Calculated properties

Compound	Symmetry	Functional	Unit-cell volume (hexagonal axes) [Å³]	Number of formula units Z
CdS₅Zn₄	R3m, #160	r2SCAN+SOC	619.1	3